According to HSE06, antifluorite K2Se (Fm-3m) has a cell volume of 457.2 Å³ and a number of atoms in the cell of 12.
At the r2SCAN level, V12ZnSn3 (Pmmm) shows a conventional cell volume of 246.6 Å³ and a number of atoms in the cell of 16.
According to PBE+D4, In2B5P2Sb5 (Cm) has a unit-cell volume of 528.5 Å³ and a number of atoms in the cell of 28.
According to PBEsol, orthorhombic K2AuAgO4 (Amm2, No. 38) has a unit cell volume (Z = 2) of 303.7 Å³ and a volume per atom of 18.98 Å³.